DFT results

r²SCAN run on LuCuO2 (space group P63/mmc), at 600 K finished: median free path ℓ of the phonons that carry heat = 70 nm, thermal-conductivity-weighted median phonon group velocity = 2.8 km s⁻¹, median phonon lifetime (heat-carrying modes) = 21 ps
r²SCAN run on GdYV2O8 (space group I-4m2), at 300 K finished: median free path ℓ of the phonons that carry heat = 33 nm, thermal-conductivity-weighted median phonon group velocity = 3.2 km s⁻¹, median phonon lifetime (heat-carrying modes) = 9.6 ps
r2SCAN+rVV10 run on SrIn2Se4 (space group Cccm), at 300 K finished: median free path ℓ of the phonons that carry heat = 26 nm, thermal-conductivity-weighted median phonon group velocity = 1.7 km s⁻¹, median phonon lifetime (heat-carrying modes) = 14 ps
r²SCAN run on Cd5OS4 (space group I-4m2), at 300 K finished: median free path ℓ of the phonons that carry heat = 68 nm, thermal-conductivity-weighted median phonon group velocity = 1.8 km s⁻¹, median phonon lifetime (heat-carrying modes) = 35 ps
r2SCAN+U run on Co7O2(AsO6)(AsO4) (space group Imma), at 600 K finished: median free path ℓ of the phonons that carry heat = 29 nm, thermal-conductivity-weighted median phonon group velocity = 3.2 km s⁻¹, median phonon lifetime (heat-carrying modes) = 8.1 ps